Computed values

When an Al-on-Bi antisite defect in rhombohedral BiAlO$_3$ (R3c, no. 161) is calculated with DD-RSH-CAM (remark: further charges may be stable), the transition level above valence band (0/-1) is 4.59 eV and the transition level below conduction band (0/-1) is 0.10 eV.
When S at the O position in C$_6$H$_5$K$_2$NaO$_7$ (P$\bar{1}$, no. 2) (2i site at (0.41, 0.09, 0.2)) is calculated with r²SCAN+rVV10 with HSE06 band edges (remark: further charges may be stable), the transition level above valence band (+2/+1) is 0.22 eV, the transition level below conduction band (+2/+1) is 6.02 eV, the transition level above valence band (+1/0) is 1.04 eV and the transition level below conduction band (+1/0) is 5.20 eV.
When Mo at the vanadium position in Ba$_3$V$_2$O$_8$ (R$\bar{3}$m, no. 166) is calculated with r²SCAN with HSE06 band edges, the transition level above valence band (+1/0) is 4.44 eV and the transition level below conduction band (+1/0) is 0.94 eV.
We ran HSE06 on a Pb-on-Ti antisite defect in PX-phase PbTiO$_3$ and found that its transition level above valence band (0/-2) is 2.38 eV and its transition level below conduction band (0/-2) is 1.13 eV.